CaFe2O6 in P-31m; r²SCAN+U; volume of the conventional unit cell 103.0 Å³; number of atoms in the cell 9
NbTeSe in Cm; rVV10; volume of the conventional unit cell (18 atoms) 463.7 Å³
PdAgCu2 in P4/mmm; EAM (force field); volume of the conventional unit cell 56.49 Å³; number of atoms in the cell 4
MoBO4 in I4_1/amd, #141; r²SCANh; volume of the conventional unit cell (24 atoms) 209.8 Å³
SrLa2ZnO5 in Pna2_1, #33; r2SCAN; volume of the conventional unit cell 545.8 Å³; number of atoms in the cell 36; volume per atom 15.16 Å³
TaN in P63/mmc; r2SCAN; volume of the conventional unit cell (Z = 2) 42.38 Å³; volume per atom 10.60 Å³
SrPbTiSnO6 in P4mm, #99; SevenNet-l3i5+D3(BJ) (machine-learned potential); volume of the conventional unit cell 130.2 Å³; number of atoms in the cell 10; volume per atom 13.02 Å³
scandium digermanide in Cmcm, #63; r²SCAN+rVV10; volume of the conventional unit cell (12 atoms) 218.2 Å³; volume per atom 18.18 Å³
Li2ZnGeTe4 in I-4; BLYP; volume of the conventional unit cell 523.3 Å³; number of formula units Z 2; volume per atom 32.71 Å³
LuCuAs2 in P4/nmm, #129; r2SCAN; volume of the conventional unit cell 143.0 Å³; number of formula units Z 2
LaHgSi in I41md; rMS-RPBEl; volume of the conventional unit cell 297.6 Å³; number of formula units Z 4
Heusler LiAg2In; PBE; volume of the conventional unit cell 292.8 Å³; number of atoms in the cell 16; volume per atom 18.30 Å³